Computed values

According to r2SCAN meta-GGA, MgNiH2 (space group P4/mmm) has a net magnetic moment of 0.00 μB per atom.

According to HSE06 hybrid DFT, RbSbBrF3 (space group P-1) has a calculated band gap of 4.77 eV.

According to DFT (PBEsol), AlBNAs (space group R3m) has a shear modulus (Hill average) of 103.2 GPa, a Young's modulus (Hill average) of 252.8 GPa, an elastic constant C11 of 338.0 GPa, an elastic constant C12 of 72.66 GPa and an elastic constant C13 of 51.36 GPa.

According to r2SCAN meta-GGA, ordered MoSb0.5P0.5 (space group P-6m2) has a resistivity at 300 K of 22.9 μΩ cm.

According to r2SCAN+U, NaNiInF6 (space group P42nm) (remark: the magnetic order is undecided) has a net magnetic moment of 0.22 μB per atom.

According to DFT-LDA, AlB2-type ScB2 has an elastic constant C13 of 84.00 GPa, an elastic constant C33 of 401.3 GPa, an elastic constant C44 of 205.9 GPa, a Poisson's ratio (Hill average) of 0.125, a longitudinal speed of sound in a polycrystal of 11.34 km/s and a transverse speed of sound in a polycrystal of 7.426 km/s.

At the r2SCAN+rVV10 level, KAg2P (space group Fddd) shows a formation energy of -0.10 eV per atom.

According to r2SCAN meta-GGA, Li2Si3O7 (space group C2) has a density of 2.31 g/cm³ and a cohesive energy of 5.91 eV/atom.